Simulation summary

Calculations on TiCu5 (space group Cmmm) with DFT-PBEsol yield a unit cell volume (Z = 2) of 146.1 Å³.
Calculations on Li3AgMn2S4 (space group I-4) with BEEF-vdW yield a unit cell volume of 385.0 Å³ and a number of formula units Z of 2.